Zr3Ti6CN2 [C2/m] by HSE03 -> unit cell volume 365.7 Å³, number of atoms in the cell 24